DFT-r2SCAN run on amorphous W50B40Ta10 (remark: a learned potential made the glass; this method failed its lab check) finished: total thermal conductivity (100 K) = 1.84 W/(m K), total thermal conductivity (150 K) = 2.60 W/(m K), total thermal conductivity (200 K) = 3.32 W/(m K), total thermal conductivity (250 K) = 4.03 W/(m K), total thermal conductivity (400 K) = 6.15 W/(m K), total thermal conductivity (500 K) = 7.59 W/(m K)
DFT-r2SCAN run on amorphous Ni54Ti27Zr19 (at.%) (remark: a learned potential made the glass; this method failed its lab check) finished: total thermal conductivity (600 K) = 8.80 W/(m K)
DFT-r2SCAN run on amorphous Mg40Ti21Zr18B21 (at.%) (remark: a learned potential made the glass; the alloy has partly unmixed; this method failed its lab check) finished: total thermal conductivity (100 K) = 1.66 W/(m K), total thermal conductivity (150 K) = 2.37 W/(m K), total thermal conductivity (200 K) = 3.03 W/(m K), total thermal conductivity (250 K) = 3.67 W/(m K), total thermal conductivity (400 K) = 5.56 W/(m K), total thermal conductivity (500 K) = 6.84 W/(m K)
DFT-r2SCAN run on amorphous W35Ni25B15P25 (at.%) (remark: a learned potential made the glass; this method failed its lab check) finished: total thermal conductivity (600 K) = 7.28 W/(m K)
DFT-r2SCAN run on amorphous W80Mo20 (remark: a learned potential made the glass; some cells are partly ordered; this method failed its lab check) finished: total thermal conductivity (600 K) = 12.6 W/(m K)